Simulation summary

ScRhCoIn (1 1 0) (F-43m, No. 216) (thickness t = 6.6 Å) was studied in SevenNet-0 (machine-learned potential), where its surface energy γ equals 1.4 J/m2.

Within DFT-r2SCAN, rock-salt indium(III) phosphide (Fm-3m, No. 225) is found to have an In–P nearest-neighbor distance of 2.75 Å.

H_i in La2O2(O2) (C2/m, No. 12) (Δμ from equilibrium with the host's decomposition products) was studied in r2SCAN with HSE06 band edges, where its formation energy at the VBM for charge state +1 equals -0.39 eV and its formation energy at the VBM for charge state -1 equals 2.92 eV.

Within DFT-r2SCAN, AgMg2WO6 (P1, No. 1) (absolute temperature 600 K) is found to have an a-axis lattice thermal conductivity of 2.3 W m⁻¹ K⁻¹, a κ_L,b of 2.0 W m⁻¹ K⁻¹ and a lattice part of the thermal conductivity along c of 2.3 W m⁻¹ K⁻¹.

YFeIrO6 (P-31c, No. 163) was studied in r2SCAN+U, where its ΔE_f equals -1.8 eV atom⁻¹.

Within DD-RSH-CAM, Cu_i in Y3Cu3Sb4 (I-43d, No. 220) is found to have a (+/0) defect level above the top of the valence band of 0.42 eV and a (+/0) defect level below the bottom of the conduction band of 0.00 eV.

Zr2Co2In (2 0 1) (P4/mbm, No. 127) (outermost layer Co, subsurface Zr) was studied in DFT-r2SCAN, where its Co magnetic moment (topmost sites, within atomic spheres) equals 1.60 μB.

Within DFT-r2SCAN, IrCuZnGa (F-43m, No. 216) is found to have a colour parameter L* of 77, a CIE a* of 5, a CIE 1976 b* coordinate of 8 and a CIELAB chroma C* of 10.

a CoPt(001)/MnS(100) stack was studied in r2SCAN+rVV10, where its shortest nearest-neighbor distance across the interface equals 2.48 Å and its interface dipole barrier equals 1.37 eV.

Within PBEsol+DMFT, AlInV2O8 (C2/m, No. 12) is found to have a largest long-lived d-shell local moment in the paramagnetic state of 0.057 μB and a max. d-shell μ_inst of 1.474 μB.

Within AM05, Cd8S7Se (P3m1) is found to have a calculated direct band gap of 0.903 eV.

Within DFT-r2SCAN, WMn3Pt12 (P4/mmm, No. 123) is found to have a mean W Bader volume of 12.3 Å³, a mean Mn Bader volume of 9.7 Å³ and a mean Pt Bader volume of 16.6 Å³.

Within MS-PBEl, Sb3AlNAs3 (Cm, No. 8) is found to have a volume of 25 Å^3/atom.

Within DFT-r2SCAN, GdNbO4 (C2/c) is found to have a volume of 13 Å^3/atom.

Pd4Pt2Au3 (C2/m) was studied in DFT-r2SCAN, where its DOS at E_F with SOC equals 0.95 per eV per atom.

LaY5Sb6 (C2/m, No. 12) was studied in r2SCAN+rVV10, where its elastic stiffness constant C46 equals 20.0 GPa.

Within r2SCAN with HSE06 band edges, Va_O in BaSr4Au2O8 (I4/mmm, No. 139) (remark: further charges may be stable) is found to have a zero-phonon line for electron capture in charge state +1 of 1.65 eV, a Franck-Condon shift d_FC for capture of an electron by a center of charge +1 of 0.81 eV, a mean phonon energy ħω for electron capture at q = +1 of 41 meV, a Huang–Rhys factor (lower bound) for electron capture in the +1 charge state of 19.9, a classical electron capture barrier for charge state +1 of 0.22 eV and a luminescence band maximum for radiative capture of an electron by the defect with charge +1 of 0.84 eV.

Within r2SCAN+rVV10 with HSE06 band edges, H_i in ordered Mg0.5Hg0.5Se (P-4m2, No. 115) (optimal growth conditions for forming the defect) is found to have a formation energy at the VBM for charge state +1 of 0.31 eV, a formation energy at the VBM for charge state 0 of 1.81 eV and a formation energy at the VBM for charge state -1 of 3.59 eV.

O_S in niobium trisulfide (NbS3) (P21/c, No. 14) (4e site (0.38, 0.16, 0.59)) was studied in r2SCAN+rVV10 with HSE06 band edges, where its zero-phonon line for electron capture in charge state +1 equals 0.65 eV, its Franck-Condon shift d_FC for capture of an electron by a center of charge +1 equals 0.30 eV, its mean phonon energy ħω for electron capture at q = +1 equals 25 meV, its Huang–Rhys factor (lower bound) for electron capture in the +1 charge state equals 11.7, its classical electron capture barrier for charge state +1 equals 0.10 eV and its luminescence band maximum for radiative capture of an electron by the defect with charge +1 equals 0.35 eV.

Within r2SCAN shifted to the HSE06 gap + spin-orbit coupling, ZnGaAlTe4 (I-4, No. 82) is found to have a calculated absorption edge offset above E_g of 0.67 eV, an optical absorption edge at 10 μm⁻¹ (direct transitions only) of 2.68 eV, an absorption coefficient at 589 nm from direct transitions of 0.00 per μm and an ideal solar conversion efficiency of a 0.5 micron thick PV cell without phonon-assisted absorption of 10.8 %.

Within r2SCAN+rVV10, a K2MgH4(001)/BaSnO3(100) stack is found to have a W_sep of 2.03 J/m2, a shortest nearest-neighbor distance across the interface of 1.92 Å and an interface dipole barrier of -2.56 eV.

Within PBEsol+DMFT at 600 K with a fixed double counting, paramagnetic, SmRu2Si2 (I4/mmm, No. 139) (remark: 4f levels left out; 4f moments left out) is found to have a PM-state E_gap (DMFT) of 0.0 eV, a ratio of the DMFT effective mass to the band mass of 1.06, a DMFT Sommerfeld coefficient per mole of formula units of 5.7 mJ/(mol K²), an equal-time local moment from DMFT of 1.428 μB and a local magnetic moment at long times in dynamical mean-field theory of 0.05 μB.

Ag6InBi (Pmm2) was studied in DFT-r2SCAN, where its ρλ along the worst axis equals 17.1 ×10⁻¹⁶ Ω m².

Within DFT-r2SCAN, CaLaRu4Ge4 (P4/mmm, No. 123) is found to have a D(E) averaged from about 0.2 eV below to about 0.2 eV above E_F of 0.450 states/eV per atom.